Computed values

[DFT-r2SCAN] lanthanum orthoniobate (I4₁/amd): calculated density = 4.96 g cm⁻³, energy above the convex hull of competing phases = 77 meV per atom, atomisation energy per atom = 6.97 eV/atom [experimental value: LaNbO4 (monoclinic, C2/c): density = 5.906 g/cm³ (powder, X-ray density, XRD unit cell)]
[DFT-r2SCAN] HfWIr₂Si₂ (P2₁/m): volume = 14.8 Å3/atom
[EAM (force field)] PtCu (P6̄m2): volume = 12.7 Å3/atom
[DFT-r2SCAN] NaIr₃O₉ (P3̄m1): heat of formation = -0.64 eV/atom
[DFT-PBEsol] BiIn₂ (Fm3̄m): density of states N(E) averaged over approximately EF ± 0.2 eV = 0.671 states/eV per atom, ⟨vF⟩ = 5.693 10⁵ m/s
[r2SCAN+U] V3Tc2F15 (P-1): net spin moment = 0.10 μB/atom
[AM05] metallic silver, shear strain of +1.5% between the [110] and [001] directions (remark: doubtful): density of states N(E) averaged over approximately EF ± 0.2 eV = 0.258 states/eV per atom, strain energy per atom = 0.443 meV per atom
[DFT-r2SCAN] ATH (R3c): calculated density = 2.70 g cm⁻³, energy above the convex hull of competing phases = 25 meV per atom, atomisation energy per atom = 4.59 eV/atom [experimental value: Al(OH)3 (P21/c): cohesive energy = 716.42 kcal/mol (enthalpy of atomisation at 298.15 K); Al(OH)3 (gibbsite, P21/c): density = 2.42 g/cm³ (X-ray density)]